Calculated properties

r2SCAN gives AsCl2F6K3 [#12] an absolute value of eQV_zz/h at the chlorine nucleus of 4.71 MHz and a highest ν_NQR(Cl) of 2.37 MHz. PET-OMAD-S+D3(BJ) (machine-learned potential) gives Cs2TiBr4Cl2 [I4/mmm] an average volume per atom of 29.2 Å³ per atom. PBEsol gives Al2In4P3Sb3 [#156] (uniaxial [11-20] strain of +0.8%) a minimum optical phonon frequency ω_min at the Γ point (imaginary modes negative) of 25.99 cm-1. r2SCAN predicts that F5NaSn2 [#133] has a calculated minimum direct band gap of 3.85 eV and a calculated energy gap including spin-orbit interaction of 3.83 eV. r²SCAN+U gives CaO9Ra3U2 [#164] a magnitude of m_s(U) with SOC of 0.83 μ_B. r²SCAN + SOC predicts that free carriers (electrons) in Cu3SeTaTe3 [#160] (remark: The undoped crystal's own electrons and holes change the coefficient by 10 μV/K or more up to 10¹⁸ per cm³ at 900 K, and the second set's often at heavier doping and lower temperature too. Those values hang on the gap, and on giving electrons and holes the same relaxation time. r2SCAN usually makes a gap too narrow. HSE06 gives these bands a gap of 1.60 eV) has a Seebeck coefficient at 900 K and a carrier concentration of 1e+18 cm⁻³ of -690 μV K⁻¹, a Seebeck coefficient at 900 K and a carrier concentration of 1e+19 cm⁻³ of -538 μV K⁻¹, a Seebeck coefficient at 900 K and a carrier concentration of 1e+20 cm⁻³ of -340 μV K⁻¹ and a Seebeck coefficient at 900 K and a carrier concentration of 1e+21 cm⁻³ of -147 μV K⁻¹. r2SCAN gives Cl2F3Pu2 [#12] a magnetic moment per atom of 0.00 μB per atom. r²SCAN+rVV10 predicts that TlAlPo2 [I4/mcm] has an average volume per atom of 32.8 Å³ per atom. HSE06 gives C16H12N2O2 [#14] a calculated minimum direct band gap of 2.81 eV and a calculated energy gap including spin-orbit interaction of 2.69 eV. r2SCAN predicts that F6InRu [#148] has a mean Bader basin volume V_Bader of In of 11.2 Å³, a mean Bader basin volume V_Bader of Ru of 12.1 Å³ and a mean Bader basin volume V_Bader of F of 14.0 Å³. r2SCAN predicts that Ag5Ba2SSbSe5 [#8] has an average distance from the Sb site to its 6 nearest neighbors of 2.896 Å. r2SCAN gives AgAl2CaZn2 [#164] a reflectivity at 450 nm of 57 %, a reflectivity at 550 nm of 67 %, a reflectivity at 633 nm of 67 % and a reflectivity at 650 nm of 66 %. r²SCAN-L predicts that Br2Cl4K2S [#87] has an average volume per atom of 26.9 Å³ per atom. r²SCAN + SOC predicts that free carriers (electrons) in Ge4SSe3 [#2] (remark: The undoped crystal's own electrons and holes change the coefficient by 10 μV/K or more up to 10¹⁸ per cm³ at 900 K, and the second set's often at heavier doping and lower temperature too. Those values hang on the gap, and on giving electrons and holes the same relaxation time. r2SCAN usually makes a gap too narrow. HSE06 gives these bands a gap of 1.43 eV) has a Seebeck coefficient at 300 K and a carrier concentration of 1e+18 cm⁻³ of -465 μV K⁻¹, a Seebeck coefficient at 300 K and a carrier concentration of 1e+19 cm⁻³ of -277 μV K⁻¹, a Seebeck coefficient at 300 K and a carrier concentration of 1e+20 cm⁻³ of -151 μV K⁻¹ and a Seebeck coefficient at 300 K and a carrier concentration of 1e+21 cm⁻³ of -44 μV K⁻¹. r2SCAN predicts that Cr5W [#65] has a G-modulus of 125 GPa, an elastic modulus of 290 GPa, a lateral contraction ratio ν of 0.16, a ρ of 9.27 g cm⁻³, an inverse volume compressibility of 142 GPa and a universal anisotropy of 0.18. r2SCAN predicts that F8Fr5Rb3 [#166] has an average volume per atom of 26.7 Å³ per atom. r2SCAN predicts that Ga2Hf5N3 [#166] has a nearest-neighbour Hf–N distance of 2.24 Å and a nearest-neighbour Ga–Hf distance of 2.86 Å. r²SCAN with HSE06 band edges predicts that Mg replacing Al in Al2GaN3 [#9] (site 4a: 0 0.25 0.5) (remark: further charges may be stable) has a number of unpaired electrons (q = 0) of 1 and a number of unpaired electrons (q = -1) of 0.00. r²SCAN+rVV10 predicts that I41/amd TiO2(112) covered by Pna21 MgGeN2(010) has a work of separation W_sep of 2.17 J/m², a d_min (film–substrate) of 1.78 Å and an interface dipole potential of -1.66 eV. r²SCAN shifted to the HSE06 gap gives LiZr2(AsO4)3 [R-3c] a direct optical absorption onset E_onset at 1 μm⁻¹ of 6.46 eV, a calculated absorption onset relative to the band gap of 0.59 eV, a direct optical absorption onset E_onset at 10 μm⁻¹ of 6.86 eV, an α_direct at λ = 589 nm of 0.00 per μm and a theoretical maximum power conversion efficiency of a 0.5 μm thick solar cell from direct absorption of 0.0 %. r2SCAN gives BaBAsO5 [P3121] (remark: signs depend on the cell's orientation) a piezoelectric modulus d11 of 1.8 pC/N and a piezoelectric modulus d14 of -3.1 pC/N. r2SCAN predicts that the (101) surface of CuAlSeS [I212121] (ending in S over Al and, on the other side, ending in Cu over Se) has an average surface energy of the two slab faces of 0.51 J/m² and a mean direction-averaged surface stress (tensile positive) of 0.1 N/m. DD-RSH-CAM with spin-orbit coupling predicts that γ-InSe has a calculated E_g of 1.44 eV. Experiment gives it a band gap of 1.26 eV (γ, single crystal, 300 K, direct). r2SCAN predicts that SiO2 [I-43m] (at 300 K) has a third-order force as a percentage of the second-order force for classical thermal displacements of 13. r²SCAN + SOC gives free carriers (electrons) in AsNdPd [#194] (remark: The undoped crystal's own electrons and holes change the coefficient by 10 μV/K or more up to 10²¹ per cm³ at 300 K, up to 10²¹ at 600 K and up to 10²¹ at 900 K, and the second set's often at heavier doping and lower temperature too. Those values hang on the overlap, and on giving electrons and holes the same relaxation time. r2SCAN can close a real gap. In the DFT code and without spin-orbit coupling, HSE06 gives these bands no gap) a Seebeck coefficient at 300 K and a carrier concentration of 1e+18 cm⁻³ of -7 μV K⁻¹, a Seebeck coefficient at 300 K and a carrier concentration of 1e+19 cm⁻³ of -8 μV K⁻¹, a Seebeck coefficient at 300 K and a carrier concentration of 1e+20 cm⁻³ of -9 μV K⁻¹ and a Seebeck coefficient at 300 K and a carrier concentration of 1e+21 cm⁻³ of -18 μV K⁻¹. HSE06 + SOC gives free holes in H4N2Sr [#141] a Seebeck coefficient at 900 K and a carrier concentration of 1e+18 cm⁻³ of 819 μV K⁻¹, a Seebeck coefficient at 900 K and a carrier concentration of 1e+19 cm⁻³ of 620 μV K⁻¹, a Seebeck coefficient at 900 K and a carrier concentration of 1e+20 cm⁻³ of 422 μV K⁻¹ and a Seebeck coefficient at 900 K and a carrier concentration of 1e+21 cm⁻³ of 222 μV K⁻¹. r²SCAN+rVV10 gives CaSe3Zr [#194] a CIELAB lightness L* of 65, a CIE 1976 a* coordinate of -3, a b* coordinate in CIELAB colour space of 7 and a chroma C* of 7. r²SCAN + SOC gives Hf4Fe2Al5 [P2/m] a spin-only magnetisation of 0.10 T. r2SCAN gives F4K3Tl [#38] an energy separation ΔE to the next valence band of 2.76 eV. r2SCAN gives As2Pd2Pr [#139] a TCR at 300 K of 0.34 % per K, a 77 K resistivity of 7.0 μΩ·cm, a ρ_wire (8 nm, 300 K, best of three axes) of 38 μΩ·cm, a current-weighted average electron MFP ⟨ℓ⟩ at 300 K of 5.5 nm, a Drude lifetime τ_D at T = 300 K of 7.3 fs and an electronic heat conductivity λ_e at 300 K by the Wiedemann–Franz–Lorenz law of 22 W/m-K. r²SCAN with HSE06 band edges predicts that an Al-on-Hg antisite defect in AgAlHg2S4 [#121] (growth conditions giving the lowest defect formation energy) has a formation energy with the Fermi level at midgap of -0.29 eV. r2SCAN predicts that MgNi2Sc8 [#12] has a density of electronic states at ε_F of 0.73 per eV per atom.